Calculated properties

## Ti3C2H (space group P-3m1)
r²SCAN results
conventional cell volume (Z = 1): 60.30 Å³
volume per atom: 10.05 Å³

## HgNSe3 (space group C2/m)
PBE+D3(BJ) results
conventional cell volume: 429.0 Å³
number of formula units Z: 4

## B$_{2}$CoTa (space group Pnma, No. 62)
r²SCAN results
conventional cell volume (Z = 4): 150.2 Å³
volume per atom: 9.390 Å³

## CaCu$_{2}$In (space group R$\bar{3}$m, No. 166)
r²SCAN results
conventional cell volume (hexagonal axes, Z = 3): 252.0 Å³

## CuO$_{6}$S$_{2}$Sr (space group P2$_{1}$/c, No. 14)
r²SCAN results
conventional cell volume: 1126 Å³
number of atoms in the cell: 80

## LaCu2B2C (space group I4/mmm)
PBEsol results
conventional cell volume (Z = 2): 145.7 Å³

## AlGe$_{2}$Sb (space group I$\bar{4}$2d, No. 122)
r²SCAN results
conventional cell volume: 422.8 Å³
number of formula units Z: 4

## Ge$_{6}$Si$_{5}$Zr (space group P3m1, No. 156)
PBEsol results
conventional cell volume: 267.4 Å³
number of atoms in the cell: 12

## Br$_{16}$Os$_{3}$Sc$_{12}$ (space group P$\bar{1}$, No. 2)
r2SCAN+rVV10 results
conventional cell volume: 861.8 Å³
number of atoms in the cell: 31

## CoN$_{2}$Y (space group P4/mmm, No. 123)
r²SCAN results
conventional cell volume: 46.04 Å³
number of formula units Z: 1

## calcium pyrovanadate (space group C2/m, No. 12)
r²SCAN results
conventional cell volume (22 atoms): 323.4 Å³
volume per atom: 14.70 Å³

## CNNbTa (space group P4/mmm, No. 123)
LDA results
conventional cell volume (Z = 1): 42.35 Å³

## ordered ZnS$_{0.4}$Se$_{0.6}$ (space group I$\bar{4}$m2, No. 119)
r²SCAN results
conventional cell volume: 428.5 Å³
number of atoms in the cell: 20

## C16H24Mn3N22O10 (space group P-1)
r2SCAN+rVV10 results
conventional cell volume (Z = 1): 730.5 Å³

## CoLaO$_{5}$Sr$_{2}$ (space group Pna2$_{1}$, No. 33)
HSE06 results
conventional cell volume (Z = 4): 543.6 Å³
volume per atom: 15.10 Å³

## Co$_{4}$NbSc (space group F$\bar{4}$3m, No. 216)
r²SCAN results
conventional cell volume (Z = 4): 317.3 Å³